Crystal	Symmetry	Theory	Result
rock-salt GaN	Fm-3m	DFT-PBEsol	unit cell volume (8 atoms) 75.29 Å³
rhombohedral Cd$_{5}$S$_{4}$Te	No. 160	MACE-MPA-0 (machine-learned potential)	unit cell volume (hexagonal axes) 846.9 Å³; number of atoms in the cell 30